First-principles data

r2SCAN predicts that NdMg2FeO6 in Pc has a crystallographic density Dx of 5.44 g cm⁻³ and a ΔE vs. competing phases of 36 meV/atom.
r2SCAN gives ZrTi₃Mo₄Ge₄ in #6 a crystallographic density Dx of 7.743 g cm⁻³, an average nearest-neighbour interatomic distance of 2.588 Å, a lattice parameter a of 6.865 Å, a unit-cell parameter b of 3.443 Å, a c-axis lattice parameter of 8.247 Å and a conventional unit-cell parameter β of 90.11 deg.
r2SCAN+rVV10 gives a random alloy of Cd₀.₂₅Mn₀.₇₅Se in #186 a crystallographic density Dx of 4.82 g cm⁻³ and a relative excess volume V^E/V_Vegard of 0.1 %.
r2SCAN gives Ba2AgO3 in Immm a crystallographic density Dx of 6.55 g cm⁻³, a ΔE vs. competing phases of -44 meV/atom and a crystal binding energy relative to isolated atoms of 4.62 eV atom⁻¹.
r2SCAN gives Y₂Pt₄CuSb₃ in #115 a crystallographic density Dx of 11.1 g cm⁻³.
r2SCAN+rVV10 gives Rh₃Bi₁₄ in #70 a crystallographic density Dx of 11.2 g cm⁻³.
r2SCAN+rVV10 gives Aurivillius-phase SrBi₂Ta₂O₉ in #36 a crystallographic density Dx of 8.84 g cm⁻³, a ΔE vs. competing phases of -25 meV/atom and a crystal binding energy relative to isolated atoms of 6.18 eV atom⁻¹. When it is measured, the density is 8.785 g/cm³ (orthorhombic layered perovskite, theoretical density from lattice constants).
PBEsol gives PdAu₅Ga₂Bi₂ in #156 (remark: doubtful) a crystallographic density Dx of 13.08 g cm⁻³, an average nearest-neighbour interatomic distance of 2.741 Å, a lattice parameter a of 4.522 Å, a c-axis lattice parameter of 11.82 Å and a mean bond length between the Pd site and its 7 nearest neighbours of 2.780 Å.